DFT results

Within hybrid DFT (HSE06), TlGeF3 (P2_1/m) is found to have a theoretical direct band gap of 4.39 eV, a theoretical band gap with SOC of 3.97 eV and a theoretical direct band gap with SOC of 4.28 eV. Hf3Rh2Sn3 (P-62m) was studied in DFT (r2SCAN), where its principal component of the electric field gradient at the tin site equals -9.76 ×10²¹ V/m² and its (V_xx − V_yy)/V_zz at the Sn site equals 0.28. ThPtSi (I4_1md) was studied in DFT (r2SCAN), where its Si 3p electron count per atom (filled states) equals 2.9 and its Si 3p-band center vs. E_F (occupied states) equals -2.95 eV. NpCl6 (R-3) was studied in r2SCAN+rVV10, where its hull distance equals 0.0 meV per atom, its cohesive energy E_c equals 3.46 eV atom⁻¹, its mass density equals 3.77 g/cm3 and its formation energy with SOC equals -1.667 eV atom⁻¹. GdNi2B2C (I4/mmm) was studied in DFT (r2SCAN), where its imaginary part of the interband dielectric function at 3 eV equals 12 and its imaginary part of the interband dielectric function at 5 eV equals 6.0. Within HSE06+D3, Sb4SiS7 (P-3m1) is found to have a theoretical direct band gap of 0.49 eV, a mass density of 4.67 g/cm3 and an energy relative to competing phases of 232 meV per atom. Within r2SCAN+rVV10, LaRu2(111) on top of HfMo2(111) is found to have a work per unit area to separate the interface into two free surfaces of 4.87 J/m2, a shortest interatomic distance across the interface of 2.62 Å and a ΔΦ (LaRu2 relative to HfMo2) of -0.285 eV. Within r2SCAN+rVV10, MnAu (P4/mmm) (in the unit cell of MnPd) is found to have a net spin moment of 0.0 Bohr magnetons per atom. Within r2SCAN+rVV10, LaSnOTe2 (P4/nmm) is found to have a Te 5p partial density of states at the Fermi level per eV per Te atom of 0.27. Within DFT (r2SCAN), NbPd14Sb (P4/mmm) is found to have an average volume per atom of 15 Å^3/atom. Within DFT (r2SCAN), SnF3 (Fm-3m) is found to have a Sn 5s electron count per atom (filled states) of 1.2, an occupied Sn 5s band center relative to the valence band maximum of -3.85 eV, a Sn 5p electron count per atom (filled states) of 0.6, an occupied Sn 5p band center relative to the valence band maximum of -5.10 eV, a F 2p electron count per atom (filled states) of 5.6 and an occupied F 2p band center relative to the valence band maximum of -3.89 eV. V6Mo3Cr (P2_1/m) was studied in DFT (r2SCAN), where its V 3d partial density of states at the Fermi level per eV per V atom equals 0.90, its Mo 4d partial density of states at the Fermi level per eV per Mo atom equals 0.45 and its Cr 3d partial density of states at the Fermi level per eV per Cr atom equals 0.84. Within DFT (r2SCAN), Na2BiSbSe4 (P2_1/c) is found to have a heat of formation of -0.8 eV atom⁻¹. Ti3Ga2Al (Cmmm) was studied in DFT (r2SCAN), where its unscreened free-carrier plasma energy ħω_p equals 4.87 eV, its lowest bare plasma energy over all polarisations equals 4.32 eV, its energy of the lowest plasmon mode equals 16.36 eV, its solar-weighted absorptance of an optically thick sample equals 46 %, its visible transmittance T_vis at a film thickness of 10 nm equals 27 % and its hyperbolic bandwidth equals 0.00 eV. Within DFT (r2SCAN), Ba2V2O7 (P-1) is found to have a root-mean-square displacement of Ba along one axis at 298 K of 0.106 Å, a root-mean-square displacement of V along one axis at 298 K of 0.092 Å and a root-mean-square displacement of O along one axis at 298 K of 0.121 Å. CoRhAs (Pnma) was studied in DFT (r2SCAN), where its modulus of elasticity in shear equals 63.0 GPa, its elastic modulus equals 171 GPa, its Poisson's coefficient ν equals 0.36, its mass density equals 10.1 g/cm3, its bulk modulus B equals 201 GPa and its universal elastic anisotropy index equals 0.41. Within r2SCAN+U+rVV10, BaSrNiWO6 (F-43m) is found to have a B_0 of 156 GPa. ZnGaAl14 (Amm2) was studied in DFT (r2SCAN), where its elastic stiffness constant C11 equals 139 GPa, its elastic stiffness constant C12 equals 61.1 GPa, its elastic stiffness constant C13 equals 60.7 GPa, its elastic stiffness constant C22 equals 145 GPa, its elastic stiffness constant C23 equals 66.1 GPa and its elastic stiffness constant C33 equals 141 GPa. C7H4Cl2Se (P2_1/m) was studied in rVV10, where its hole effective mass (harmonic mean over directions) equals 4.119 m_0, its G_VRH equals 3.29 GPa, its E_VRH equals 9.13 GPa and its polycrystalline Poisson's ratio ν (Hill average) equals 0.388. Within DFT (r2SCAN), Gd5O4(SeO3)2Br3 (C2/m) is found to have a T_MF of 10 K, a Weiss temperature of -15 K, a spin-wave bandwidth of 0.78 meV and a spin-wave velocity along the fastest direction of 0.099 km/s. Ba2Pt3SnO12 (Cm) was studied in hybrid DFT (HSE06), where its theoretical energy gap equals 0.1 eV. Within r2SCAN with HSE06 band edges, O vacancy in CaMgP2O7 (P-1) (site 2i at 0.37 0.1 0.66) (remark: further charges may be stable) is found to have a trap level E_t − E_v (2+/0) of 2.78 eV and a trap depth E_c − E_t (2+/0) of 4.43 eV. BaMn2Al9 (P6/mmm) was studied in DFT (r2SCAN), where its ρλ along the worst axis equals 28.8 ×10⁻¹⁶ Ω m² and its degree of spin polarization of the current equals -14 %. Within hybrid DFT (HSE06), Rh2Pd(100) (I4/mmm) (d_slab = 8.1 Å) is found to have a density of states within about 0.2 eV of the Fermi energy of 1.046 states/eV per atom.